Simulation summary

Pb3ZnS4 (R-3m) by PET-OMat-S (machine-learned potential) => conventional cell volume (hexagonal axes) 580.2 Å³, number of atoms in the cell 24
Na3Li2Fe3Zr2Ti2O15 (P321) by DFT (r2SCAN) => conventional cell volume (27 atoms) 300.8 Å³, volume per atom 11.14 Å³
ZrCoNiSn (F-43m) by DFT (PBEsol) => conventional cell volume (16 atoms) 239.0 Å³
Ge2Bi2Te5 (Cm) by PET-OMAD-S (machine-learned potential) => conventional cell volume 562.6 Å³, number of atoms in the cell 18
LaTiPt2Al (I-4m2) by DFT (PBEsol) => conventional cell volume (Z = 2) 196.0 Å³
MnFeCo6 (P4/mmm) by MEAM (force field) => conventional cell volume (8 atoms) 89.99 Å³
Ca2LaTaO6 (R-3) by SevenNet-0 (machine-learned potential) => conventional cell volume (hexagonal axes) 442.0 Å³, number of formula units Z 3
Ta2S5 (C2/m) by rev-vdW-DF2 => conventional cell volume 616.0 Å³, number of atoms in the cell 28, volume per atom 22.00 Å³
Ti3Mo3CN2 (P31m) by r2SCAN+D3(BJ)-ATM => conventional cell volume (9 atoms) 109.7 Å³
cubic BAs (F-43m) by DFT (r2SCAN) => conventional cell volume 109.5 Å³, number of atoms in the cell 8
NbSe5 (P-1) by r2SCAN+rVV10 => conventional cell volume (12 atoms) 307.0 Å³
Be4TeO3 (Amm2) by DFT (PBEsol) => conventional cell volume (Z = 2) 165.2 Å³
TiNbC2 (R-3m) by PET-OMat-S (machine-learned potential) => conventional cell volume (hexagonal axes, 12 atoms) 129.8 Å³
BaCuSnO4 (I4mm) by PBE+D3(BJ) => conventional cell volume (Z = 2) 198.9 Å³
W4Ti2C3Si3 (P3m1) by DFT (PBEsol) => conventional cell volume 149.3 Å³, number of atoms in the cell 12
La2Pt7Al12 (P-6) by DFT (r2SCAN) => conventional cell volume 361.6 Å³, number of formula units Z 1
BaAu2 (P6/mmm) by DFT (PBE) => conventional cell volume (Z = 1) 87.27 Å³
SiGe4C (P3m1) by DFT (PBEsol) => conventional cell volume 111.9 Å³, number of formula units Z 1, volume per atom 18.64 Å³
In2Ga (Cmmm) by DFT-LDA => conventional cell volume (Z = 4) 269.3 Å³
BaCrPa2CN4 (Immm) by DFT (r2SCAN) => conventional cell volume 257.8 Å³, number of atoms in the cell 18
1T-niobium diselenide by r2SCAN+D3(BJ) => conventional cell volume (Z = 1) 65.68 Å³
TiTe2 (P63/mmc) by r2SCAN+rVV10+SOC => conventional cell volume (6 atoms) 164.0 Å³
Ir3Cu (Pmmm) by rMS-RPBEl => conventional cell volume (4 atoms) 53.79 Å³, volume per atom 13.45 Å³
hcp magnesium metal by PET-OMAD-S (machine-learned potential) => conventional cell volume 44.83 Å³, number of atoms in the cell 2